DFT results

| Formula | Method | Remark | eWF [eV] |
|---|---|---|---|
| amorphous Al2O3/crystalline MoTiN2 interface, with 2 O/nm² at the interface | DFT-r2SCAN | a learned potential made the glass; this method failed its lab check | 4.354 |
| TaW on amorphous HfO2 | DFT-r2SCAN | a learned potential made the glass; this method failed a lab check: effective work function on HfO₂ | 3.825 |
| amorphous HfO2/Ti3Al interface | DFT-r2SCAN | a learned potential made the glass; this method failed a lab check: effective work function on HfO₂ | 3.520 |
| crystalline TaTiN2 on amorphous HfO2 | DFT-r2SCAN | a learned potential made the glass; this method failed its lab check | 3.660 |